Simulation summary

According to GGA-PBEsol, orthorhombic RbBa2TaO5 [Immm] (remark: doubtful: two programs disagree under PBEsol) has a static relative permittivity of 31.7.
According to HSE, monoclinic Zn3InGaO6 [Cm] has a calculated E_g (direct) of 2.74 eV and a calculated band gap with SOC of 2.70 eV. Experiment gives Zn3InGaO6 (amorphous) an optical gap of 2.95 eV (298 K, nominal target composition, film Zn content differs, Tauc plot).